Q: What does r2SCAN+D3(BJ)-ATM give for MAX-phase Ti2GaN?
A: The unit cell volume is 102.1 Å³ and the number of atoms in the cell is 8.

Task: estimate the PET-MAD-S 1.6 (machine-learned potential) result for triclinic LuO2 (space group #2).
Answer: unit-cell volume (Z = 3) 111.3 Å³ and volume per atom 12.37 Å³

Q: What does r2SCAN+rVV10 give for triclinic C6H14Cl4N2Pd (space group #2)?
A: The volume of the unit cell (54 atoms) is 556.2 Å³.

Task: estimate the MACE-MPA-0 (machine-learned potential) result for tetragonal TiWGe4 (space group #123).
Answer: unit cell volume 94.35 Å³ and number of atoms in the cell 6

Task: estimate the PBE0 result for As2O5 (space group P212121).
Answer: conventional cell volume (28 atoms) 343.0 Å³

Task: estimate the GGA-PBEsol result for tetragonal Y2PdAg (space group #123).
Answer: conventional cell volume 87.50 Å³ and number of formula units Z 1

Task: estimate the MACE-MPA-0 (machine-learned potential) result for rhombohedral Zr3S (space group #167).
Answer: conventional cell volume (hexagonal axes, Z = 6) 519.5 Å³

Q: What does SevenNet-l3i5 (machine-learned potential) give for hexagonal Mo2CuC (space group #194)?
A: The unit cell volume is 105.8 Å³ and the number of atoms in the cell is 8.

Task: estimate the PBE+U result for Mg2Nb2VO8 (space group C2/c).
Answer: cell volume V (Z = 4) 608.9 Å³

Q: What does GGA-PBEsol give for trigonal Rb2GeF6?
A: The cell volume is 140.9 Å³, the number of atoms in the cell is 9 and the volume per atom is 15.66 Å³.

Task: estimate the rev-vdW-DF2 result for Ge2Se3 (space group Pnma).
Answer: volume of the conventional unit cell (20 atoms) 467.4 Å³ and volume per atom 23.37 Å³

Q: What does r²SCAN give for hexagonal Rb2K5MgSn (space group #187)?
A: The unit cell volume (Z = 1) is 619.4 Å³.

Task: estimate the EAM (force field) result for Fe2CoPt (space group Pmmm).
Answer: cell volume (Z = 1) 47.75 Å³ and volume per atom 11.94 Å³

Q: What does GGA-PBEsol give for tetragonal Ca2RuTaO6 (space group #123)?
A: The unit cell volume (10 atoms) is 122.3 Å³.

Task: estimate the r²SCAN result for rhombohedral Sc2(CN2)3 (space group #155).
Answer: conventional cell volume (hexagonal axes, Z = 3) 448.5 Å³

Q: What does r²SCAN give for orthorhombic VGe2 (space group #62)?
A: The cell volume V is 182.1 Å³ and the number of formula units Z is 4.